Simulation summary

formula & symmetry & theory & remark & result \\
\hline
potassium gallium telluride KGaTe$_2$ & I2$_1$3 & HSE & - & net magnetic moment per f.u. 0.00 Bohr magnetons \\
Be2NbN3 & P61 & r²SCAN & - & net magnetic moment per f.u. 0.00 Bohr magnetons \\
NbAsO4 & Pna21 & r²SCAN & - & net magnetic moment per f.u. 0.00 Bohr magnetons \\
SmAgUO5 & Pca21 & r²SCAN & 4f moments left out & M$_{tot}$ 0.00 μB per formula unit \\
sodium manganese titanium sulfide Na$_2$MnTiS$_4$ & P2/m & HSE & - & total spin moment 0.00 μB per formula unit \\
tantalum niobium telluride TaNb$_2$Te$_6$ & C2/m & r2SCAN+D4 & - & magnetic moment per formula unit 0.00 μB \\
Ba2Cu2CrO5 & Immm & r²SCAN & - & net magnetic moment per f.u. 0.00 Bohr magnetons \\
GeVSe$_3$ & P2$_1$/m & r2SCAN+rVV10 & - & net magnetic moment per f.u. 0.00 Bohr magnetons \\
Na-Tl-Bi compound Na$_2$TlBi & Pmmn & r2SCAN+rVV10 & - & total magnetic moment 0.00 μB per formula unit \\
Ti-Au-Al compound Ti$_3$AuAl$_2$ & Cmmm & r²SCAN & - & M$_{tot}$ 0.00 μB per formula unit \\
lithium rhodium hydride Li$_2$Rh$_2$H$_3$ & Cmmm & r²SCAN & - & net magnetic moment 0.00 μB per formula unit \\
Pd-Be-Bi compound Pd$_{16}$BeBi$_7$ & P-1 & GGA-PBEsol & - & magnetic moment per formula unit 0.00 μB \\
tungsten rhenium selenide WReSe$_4$ & P-6m2 & PBE+D3(BJ) & - & magnetic moment 0.39 μB/formula unit \\
lithium cobalt gallium oxide LiCo$_2$GaO$_4$ & I-42m & BLYP & not the ground state & total magnetic moment 6.0 μB per formula unit \\
titanium vanadium niobium oxide TiV$_2$NbO$_8$ & Pm & r²SCAN & another spin order may be lower & total magnetic moment 2.86 μB per formula unit \\
potassium nickel silicide KNi$_2$Si & Pmmn & r²SCAN & - & total magnetic moment 0.00 μB per formula unit \\
Ba4Ni3H12 & Im-3m & GGA-PBEsol & - & magnetic moment 0.00 μB/formula unit \\
SrB2Se4 & Cccm & r²SCAN & - & net moment 0.00 μB/formula unit \\
Ti2Ru & P-3m1 & HSE & another spin order may be lower & magnetic moment 1.46 μB per formula unit \\
sodium terbium hafnium oxide NaTbHf$_2$O$_6$ & Imm2 & r²SCAN & 4f moments left out & net magnetic moment per f.u. 0.00 Bohr magnetons \\
Zr-Mn-Bi compound Zr$_6$MnBi$_2$ & P-62m & r²SCAN & - & total spin moment per formula unit 0.00 μB \\
calcium cobalt oxide CaCoO$_3$ & Fdd2 & r²SCAN & - & magnetic moment 0.00 μB/formula unit \\
niobium iron germanide Nb$_4$Fe$_2$Ge & Cmmm & r²SCAN & - & total magnetic moment 0.00 μB/formula unit \\
ScHS & P4$_2$mc & r²SCAN & - & magnetic moment 0.00 μB per formula unit \\